Calculated properties

rocksalt YBi, free carriers (electrons); r2SCAN with spin–orbit coupling (remark: The undoped crystal's own electrons and holes change the coefficient by 10 μV/K or more up to 10²¹ per cm³ at 300 K, up to 10²¹ at 600 K and up to 10²¹ at 900 K, and the second set's often at heavier doping and lower temperature too. Those values hang on the overlap, and on giving electrons and holes the same relaxation time. r2SCAN can close a real gap. HSE06 gives these bands no gap); maximum S²σ/τ at room temperature 1.2 ×10¹⁰ W/(m K² s); maximum S²σ/τ at 600 K 4.7 ×10¹⁰ W/(m K² s); maximum S²σ/τ at 900 K 10 ×10¹⁰ W/(m K² s)
Mn6O7F5 [Cm]; HSE06; computed VBM–CBM gap 2.98 eV
KTbTe4 [P4/nbm], (110) face; PBEsol; surface energy 0.38 J/m2
CsScGeBr6 [P312], (11-20) face, 14.0 Å slab; SG4 (remark: doubtful: it includes the strain energy of another functional's geometry); surface energy 0.10 J/m2